When W<sub>4</sub>PCl<sub>11</sub> (space group P1) is calculated with r²SCAN+U+rVV10, the net magnetic moment μ is 0.00 μB per atom. When LiVO<sub>3</sub> (lithium metavanadate) (space group P2<sub>1</sub>) is calculated with r²SCAN, the net magnetic moment μ is 0.00 μB per atom. When GdKS<sub>2</sub> (space group R-3m) is calculated with HSE06, the net magnetic moment μ is 1.75 μB per atom. When ScMn<sub>2</sub>Si<sub>2</sub> (space group I4/mmm) is calculated with HSE06, the net magnetic moment μ is 1.53 μB per atom. We ran r²SCAN on MgTi2Au (space group P21/m) and found that its net magnetic moment μ is 0.00 μB per atom. We ran OFR2 on CrVZrN<sub>3</sub> (space group P3m1) ((0001) in-plane biaxial strain of -0.75%) (remark: doubtful) and found that its net magnetic moment μ is 0.23 μB per atom. When LiScPdNi (space group F-43m) (on the lattice of MgScPdNi) is calculated with r²SCAN-L, the net magnetic moment μ is 0.00 μB per atom. We ran r²SCAN on YFe2C2 (space group Fddd) and found that its net magnetic moment μ is 0.00 μB per atom. We ran r²SCAN on NbZnAl2 (space group I-4m2) and found that its net magnetic moment μ is 0.00 μB per atom. When Na<sub>2</sub>InPuTe<sub>4</sub> (space group P2/m) is calculated with r²SCAN+rVV10, the net magnetic moment μ is 0.00 μB per atom. We ran r²SCAN on La<sub>2</sub>AlGe (space group P2<sub>1</sub>/m) and found that its net magnetic moment μ is 0.00 μB per atom. When Y<sub>5</sub>Mg (space group Cm) is calculated with r²SCAN, the net magnetic moment μ is 0.00 μB per atom. We ran r²SCAN on ScMn2 (space group Cmcm) and found that its net magnetic moment μ is 0.02 μB per atom. When Co2Ni3In (space group P21/m) is calculated with r²SCAN (remark: the magnetic order is undecided), the net magnetic moment μ is 0.85 μB per atom. When Ba<sub>4</sub>Lu<sub>3</sub>HO<sub>7</sub>I<sub>2</sub> (space group Cmcm) is calculated with r²SCAN, the net magnetic moment μ is 0.00 μB per atom. When CrTa2Se2S4 (space group R3m) is calculated with r²SCAN+rVV10, the net magnetic moment μ is 0.00 μB per atom. When NiCoCl<sub>4</sub> (space group P2/m) is calculated with r²SCAN+U+rVV10, the net magnetic moment μ is 0.00 μB per atom. When tetragonal Pt6VNb (space group P4/mmm, #123) is calculated with r²SCAN, the net magnetic moment μ is 0.27 μB per atom. When MoGaOBr<sub>4</sub> (space group C2) is calculated with rVV10, the net magnetic moment μ is 0.14 μB per atom. We ran r²SCAN+U on V<sub>3</sub>(P<sub>2</sub>O<sub>7</sub>)<sub>2</sub> (space group P2<sub>1</sub>/c) and found that its net magnetic moment μ is 0.00 μB per atom. We ran r²SCAN on RhPd<sub>2</sub>Sn<sub>4</sub> (space group R-3m) and found that its net magnetic moment μ is 0.00 μB per atom. We ran r²SCAN on Mn5Se8 (space group P-3m1) and found that its net magnetic moment μ is 1.46 μB per atom. We ran PBEsol+SOC on KFePb<sub>2</sub>O<sub>6</sub> (space group R3) (remark: not the ground state) and found that its net magnetic moment μ is 0.29 μB per atom. We ran PBEsol on MnFe<sub>3</sub>Co<sub>3</sub> (space group Fmm2) and found that its net magnetic moment μ is 1.98 μB per atom.